At the DFT-PBEsol level, SiGe2Sb4 in #11 shows a unit cell volume (Z = 2) of 446.3 Å³ and a volume per atom of 31.88 Å³.
According to PET-OMAD-S (machine-learned potential), HfTiWN3 in #156 has a unit cell volume (6 atoms) of 61.38 Å³.